DFT results

CdHfO3 (R32) / r2SCAN meta-GGA / volume of the unit cell (hexagonal axes, Z = 12): 777.6 Å³ / volume per atom: 12.96 Å³
Mg4NbPt5 (P4/mmm) / r2SCAN meta-GGA / volume of the unit cell: 156.1 Å³ / number of formula units Z: 1
xenotime YbPO4 / LAK / volume of the unit cell: 283.0 Å³ / number of formula units Z: 4
SnPbGeSiO8 (P2) / DFT (PBE) / volume of the unit cell (Z = 1): 131.3 Å³
RbAg2VSe3S (C2) / r2SCAN meta-GGA / volume of the unit cell: 880.6 Å³ / number of formula units Z: 4 / volume per atom: 27.52 Å³
Sc5AlN6 (P4/mmm) / r2SCAN meta-GGA / volume of the unit cell: 132.3 Å³ / number of formula units Z: 1 / volume per atom: 11.02 Å³
WMo3 (Fm-3m) / r2SCAN meta-GGA / volume of the unit cell (16 atoms): 251.4 Å³
tetragonal BaC2 / LAK / volume of the unit cell (6 atoms): 141.5 Å³ / volume per atom: 23.58 Å³
Ba2GaSe4 (P2_1/c) / BEEF-vdW / volume of the unit cell (Z = 8): 1810 Å³
Fr2NbSeI5 (I4mm) / DFT (PBEsol) / volume of the unit cell (Z = 2): 729.1 Å³
Ga2PAs (Cm) / DFT (PBE) / volume of the unit cell: 355.6 Å³ / number of atoms in the cell: 16
Rb2Pd (Fm-3m) / r2SCAN+rVV10 / volume of the unit cell: 510.4 Å³ / number of formula units Z: 4 / volume per atom: 42.53 Å³
Pb3CdSeTe3 (Amm2) / DFT-LDA / volume of the unit cell: 484.4 Å³ / number of formula units Z: 2 / volume per atom: 30.27 Å³
Cd3MgSe4 (P-43m) / PET-MAD-S 1.6 (machine-learned potential) / volume of the unit cell: 225.1 Å³ / number of formula units Z: 1 / volume per atom: 28.13 Å³
Li8SnB (I4/mmm) / DFT (PBE) / volume of the unit cell: 692.0 Å³ / number of atoms in the cell: 40 / volume per atom: 17.30 Å³
In2Sc2Se3Te3 (Imm2) / DFT (PBEsol) / volume of the unit cell: 547.7 Å³ / number of formula units Z: 2
Bi4Se3Te3 (R3m) / rev-vdW-DF2 / volume of the unit cell (hexagonal axes): 952.7 Å³ / number of formula units Z: 3 / volume per atom: 31.76 Å³
Rb2LiBi (Cmcm) / PET-OMat-S (machine-learned potential) / volume of the unit cell (16 atoms): 683.1 Å³ / volume per atom: 42.69 Å³
FePtNi6 (Cmcm) / DFT (PBEsol) / volume of the unit cell: 357.5 Å³ / number of formula units Z: 4
Cd2Hg4S3Se3 (Cm) / PET-MAD-S 1.6 (machine-learned potential) / volume of the unit cell (24 atoms): 663.3 Å³ / volume per atom: 27.64 Å³
WRe4OsC3 (Cmc21) / r2SCAN meta-GGA / volume of the unit cell: 417.2 Å³ / number of formula units Z: 4 / volume per atom: 11.59 Å³
Mg2In2Te5 (P-3m1) / r2SCAN+rVV10 / volume of the unit cell (Z = 1): 290.5 Å³
YRuIr (Imma) / HSE06 hybrid DFT / volume of the unit cell (Z = 4): 210.3 Å³ / volume per atom: 17.53 Å³
Li4SbO5 (P-1) / DFT (PBE) / volume of the unit cell: 192.4 Å³ / number of atoms in the cell: 20
Ti3Al (Pm-3n) / SG4 / volume of the unit cell: 130.1 Å³ / number of atoms in the cell: 8
alpha-BeCl2 / r2SCAN meta-GGA / volume of the unit cell: 285.4 Å³ / number of formula units Z: 4
VNi3Si8 (Cmmm) / r2SCAN meta-GGA / volume of the unit cell: 324.4 Å³ / number of atoms in the cell: 24
Cd2AlIn3O8 (R-3m) / DFT-LDA / volume of the unit cell (hexagonal axes, 42 atoms): 535.4 Å³
LiAlSiSe4 (I-4) / HSEsol / volume of the unit cell: 337.8 Å³ / number of formula units Z: 2
In2Ga2AsSbP2 (Pm) / MS2 / volume of the unit cell: 203.6 Å³ / number of formula units Z: 1
PtAg5 (P-62m) / r2SCAN meta-GGA / volume of the unit cell: 101.3 Å³ / number of formula units Z: 1
ZnS (P3m1) / DFT (PBEsol) / volume of the unit cell (Z = 10): 384.7 Å³